Calculated properties

r2SCAN+rVV10 run on Rh(111) contact to BiOCl monolayer finished: unrelaxed interfacial cleavage energy = 0.596 J/m^2, equilibrium interlayer distance d_eq = 2.492 Å, work function Φ of the contact = 5.257 eV, vacuum level shift on adding the 2D layer = -0.715 eV
r2SCAN+rVV10 run on cubic MnS(100)/rhombohedral InSe(0001) junction finished: work of interfacial separation = 0.35 J/m^2, minimum atom–atom distance between film and substrate = 3.22 Å, interface dipole = 0.15 eV
r²SCAN run on CaIrAl2 (Cmcm) finished: enthalpy of formation = -0.77 eV/atom
r2SCAN+rVV10 run on trigonal CNbTe₂V (P3m1, trigonal) finished: average Bader charge of Nb = 1.47 e, average Bader charge of V = 1.31 e, average Bader charge of C = -1.83 e, average Bader charge of Te = -0.47 e
r2SCAN+rVV10 shifted to the HSE06 gap run on monoclinic C₁₄H₁₀BrNO₂ (Cc, monoclinic) finished: photon energy at which the direct absorption coefficient reaches 1 μm⁻¹ = 3.91 eV, calculated absorption edge offset above E_g = 0.05 eV, photon energy at which the direct absorption coefficient reaches 10 μm⁻¹ = 4.82 eV, linear absorption coefficient (direct transitions, 589 nm) = 0.00 per μm, ideal solar cell efficiency η (thickness L = 0.5 μm, direct absorption) = 0.1 %
r²SCAN run on tetragonal Ge₂IrLaMg (I4̄m2, tetragonal) finished: rigidity modulus = 60.0 GPa, Young's modulus of elasticity = 152 GPa, Poisson ratio (ν) = 0.26, density ρ = 8.45 g/cm3, B = 107 GPa, universal anisotropy index (5G_V/G_R + K_V/K_R − 6) = 0.13
r²SCAN run on cubic BiRhSc (F4̄3m, cubic) finished: small-sphere absorption in water over the 400–700 nm range = 8.8 μm²/μm³, small-sphere absorption in water over the 700–1350 nm range = 12 μm²/μm³
r2SCAN+rVV10 run on trigonal I₆Li₂Pa (P3̄1c, trigonal) finished: enthalpy of formation = -1.24 eV/atom
SevenNet-0 (machine-learned potential) run on tetragonal Al₂Mo₅W (P4̄m2, tetragonal), neutral missing W atom, 32-atom cell, from the pure elements finished: E_form = 1.95 eV
r²SCAN run on cubic Br₃PSr₃ (Pm3̄m, cubic) finished: softest optical mode frequency at q = 0 (negative if unstable) = 32.52 cm^-1
HSE12 run on cubic CaPd₇ (Fm3̄m, cubic) finished: softest optical mode frequency at q = 0 (negative if unstable) = 97.27 cm^-1
r²SCAN run on Ho2Au2Sn (P42/mnm), (001) surface, ending in half a plane of Sn over Au finished: vertical relaxation of surface tin (negative towards the centre of the slab) = -0.48 Å
r2SCAN+U run on monoclinic Bi₂CoMnO₆ (C2/c, monoclinic) finished: energy above the convex hull = 22 meV/atom, density ρ = 8.74 g/cm3, E_form (SOC) = -1.418 eV/atom
HSE run on cubic CaMg₃ (Pm3̄m, cubic), on the lattice of Mg3Y finished: softest optical mode frequency at q = 0 (negative if unstable) = 153.5 cm^-1
r2SCAN+rVV10 with HSE06 band edges run on cubic NaH(100)/InSe(0001) [P6₃/mmc] stack finished: valence band offset E_v(NaH) − E_v(InSe) = 0.494 eV, conduction band offset E_c(NaH) − E_c(InSe) = 4.27 eV
r²SCAN run on tetragonal AsInPd₆ (P4/mmm, tetragonal) finished: ε″ (interband, 0.5 eV) = 46, ε″ (interband, 0.75 eV) = 47, ε″ (interband, 1 eV) = 62, ε″ (interband, 1.25 eV) = 44, ε″ (interband, 1.5 eV) = 41, ε″ (interband, 2 eV) = 35